Simulation summary

MgRu2Ir3 [P-62m, hexagonal] was studied in r2SCAN, intrinsic part, bands filled at 300 K, where its SHC for spin along the spin-current direction (r2SCAN) equals 32 ħ/e S/cm and its spin Hall conductivity (r2SCAN) equals 369 ħ/e S/cm.